Computed values

LaPdCrO6 in P-31c
functional: r2SCAN meta-GGA
effective density of states in the valence band at room temperature: 6e+20 per cm³
energy separation to the next valence band of the same spin: 0.00 eV
magnitude of the VBM offset between spin channels: 0.46 eV

monoclinic Na2MnCO7P in #11
functional: r2SCAN+U
effective density of states in the valence band at room temperature: 3.6e+20 per cm³
energy separation to the next valence band of the same spin: 0.00 eV
magnitude of the VBM offset between spin channels: 0.98 eV

monoclinic VTiSrO5 in #15
functional: r2SCAN+U
effective density of states in the valence band at room temperature: 7e+19 per cm³
energy separation to the next valence band of the same spin: 0.32 eV
magnitude of the VBM offset between spin channels: 2.58 eV

monoclinic PuCaLiF8 in #5
functional: r2SCAN meta-GGA
effective density of states in the valence band at room temperature: 1e+21 per cm³
energy separation to the next valence band of the same spin: 0.00 eV
magnitude of the VBM offset between spin channels: 0.68 eV

rhombohedral TiNa6Cl8 in #166
functional: r2SCAN+U
effective density of states in the valence band at room temperature: 9.1e+20 per cm³
energy separation to the next valence band of the same spin: 0.00 eV

KLiPuS3 in Cmcm
functional: r2SCAN meta-GGA
effective density of states in the valence band at room temperature: 1.3e+20 per cm³
energy separation to the next valence band of the same spin: 0.00 eV
magnitude of the VBM offset between spin channels: 0.67 eV

monoclinic TiInMgCl6 in #9
functional: r2SCAN+U+rVV10
effective density of states in the valence band at room temperature: 3.1e+20 per cm³
energy separation to the next valence band of the same spin: 0.00 eV
magnitude of the VBM offset between spin channels: 0.13 eV

CaFe3Ti4O12 in Im-3
functional: r2SCAN+U
effective density of states in the valence band at room temperature: 2.5e+20 per cm³
energy separation to the next valence band of the same spin: 0.00 eV
magnitude of the VBM offset between spin channels: 0.27 eV

RbCoIrCl6 in C2
functional: r2SCAN+U+rVV10
effective density of states in the valence band at room temperature: 3.4e+20 per cm³
energy separation to the next valence band of the same spin: 0.01 eV
magnitude of the VBM offset between spin channels: 0.02 eV

monoclinic PaPr2Cs2S6 in #12
functional: r2SCAN+rVV10
effective density of states in the valence band at room temperature: 6e+20 per cm³
energy separation to the next valence band of the same spin: 2.21 eV
magnitude of the VBM offset between spin channels: 2.28 eV

tetragonal FeNiZnF6 in #102
functional: r2SCAN+U
effective density of states in the valence band at room temperature: 7.1e+20 per cm³
energy separation to the next valence band of the same spin: 0.00 eV
magnitude of the VBM offset between spin channels: 1.80 eV

rhombohedral VY3O6 in #148
functional: r2SCAN+U
effective density of states in the valence band at room temperature: 1.2e+21 per cm³
energy separation to the next valence band of the same spin: 0.00 eV
magnitude of the VBM offset between spin channels: 2.19 eV

orthorhombic TaPuLa2N5 in #36
functional: r2SCAN meta-GGA
effective density of states in the valence band at room temperature: 1.5e+20 per cm³
energy separation to the next valence band of the same spin: 0.00 eV
magnitude of the VBM offset between spin channels: 0.96 eV

TlNiInF6 in P312
functional: r2SCAN+U
effective density of states in the valence band at room temperature: 5.6e+19 per cm³
energy separation to the next valence band of the same spin: 0.88 eV
magnitude of the VBM offset between spin channels: 0.17 eV